Simulation summary

Ba3Y4O9 (space group R32), electrons by r²SCAN with spin–orbit coupling → Seebeck coefficient at 300 K and a carrier concentration of 1e+18 cm⁻³ -523 μV/K, Seebeck coefficient at 300 K and a carrier concentration of 1e+19 cm⁻³ -334 μV/K, Seebeck coefficient at 300 K and a carrier concentration of 1e+20 cm⁻³ -193 μV/K, Seebeck coefficient at 300 K and a carrier concentration of 1e+21 cm⁻³ -104 μV/K